Calculated properties

crystal & space group & method & permittivity at 633 nm (ε1) & permittivity at 633 nm (ε2) \\
\hline
orthorhombic Mg$_6$Ir$_5$In & No. 65 & DFT (r2SCAN) & -11 & 20 \\
trigonal Y$_2$Au$_6$Zn & No. 164 & DFT (r2SCAN) & -15 & 14 \\